Simulation summary

Q: What does DFT (PBEsol) give for Na2UO3 (C2/m)?
A: The unit cell volume (24 atoms) is 336.5 Å³.

Task: estimate the r2SCAN meta-GGA result for MgNi2Al (No. 225).
Answer: cell volume (16 atoms) 200.6 Å³

Task: estimate the DFT (PBEsol) result for ScSbS2 (No. 15).
Answer: unit cell volume 367.4 Å³, number of atoms in the cell 16 and volume per atom 22.96 Å³

Task: estimate the DFT (PBEsol) result for Hf2N (No. 164).
Answer: unit cell volume (3 atoms) 45.63 Å³